{"formula": "Sn2Hg2SeTe3", "sg": "Cmmm", "xc": "PET-OMAD-S (machine-learned potential)", "conventional cell volume [Å³]": 442.8, "number of formula units Z": 2}
{"formula": "TaNbCr2Mo2", "sg": "Imm2, #44", "xc": "r2SCAN", "unit cell volume [Å³]": 184.7, "number of formula units Z": 2}
{"formula": "La2C2P4ClF", "sg": "Pm, #6", "xc": "PET-MAD-S 1.6 (machine-learned potential)", "cell volume (10 atoms) [Å³]": 222.4, "volume per atom [Å³]": 22.24}
{"formula": "MoP", "sg": "P-6m2", "xc": "PBEsol", "conventional cell volume [Å³]": 28.26, "number of atoms in the cell": 2}
{"formula": "Y7LuC3N", "sg": "R3m, #160", "xc": "PBEsol", "cell volume V (hexagonal axes, Z = 3) [Å³]": 770.5}
{"formula": "KNCO", "sg": "R3m, #160", "xc": "PET-OMAD-S (machine-learned potential)", "volume of the conventional unit cell (hexagonal axes, Z = 3) [Å³]": 238.9}
{"formula": "Ga3AlPAs3", "sg": "R3m, #160", "xc": "PBEsol", "unit cell volume (hexagonal axes, 24 atoms) [Å³]": 529.2}
{"formula": "calcium sulfite", "sg": "P-3, #147", "xc": "r2SCAN", "volume of the conventional unit cell (Z = 8) [Å³]": 546.0, "volume per atom [Å³]": 13.65}
{"formula": "Mo2RuAg", "sg": "P4mm", "xc": "r2SCAN+D3(BJ)-ATM", "unit cell volume [Å³]": 62.33, "number of atoms in the cell": 4}
{"formula": "Sc3Ru2Tl", "sg": "P4/mmm, #123", "xc": "r2SCAN", "unit cell volume [Å³]": 110.8, "number of formula units Z": 1, "volume per atom [Å³]": 18.47}
{"formula": "MnPd3Ni4", "sg": "Immm, #71", "xc": "r2SCAN", "cell volume [Å³]": 204.5, "number of formula units Z": 2}
{"formula": "Li2PtSi", "sg": "F-43m", "xc": "r2SCAN", "unit cell volume [Å³]": 202.2, "number of formula units Z": 4, "volume per atom [Å³]": 12.64}
{"formula": "Mo16Co13Si19", "sg": "Amm2, #38", "xc": "r2SCAN", "unit-cell volume (96 atoms) [Å³]": 1164, "volume per atom [Å³]": 12.12}
{"formula": "BaMoSe3", "sg": "P63/mmc, #194", "xc": "optPBE-vdW", "unit cell volume (Z = 2) [Å³]": 264.8}
{"formula": "Ga3AlP4", "sg": "I-42m, #121", "xc": "r2SCAN", "unit cell volume [Å³]": 325.4, "number of formula units Z": 2, "volume per atom [Å³]": 20.34}
{"formula": "WCl4", "sg": "P21/c", "xc": "r2SCAN+rVV10", "unit cell volume [Å³]": 233.6, "number of atoms in the cell": 10}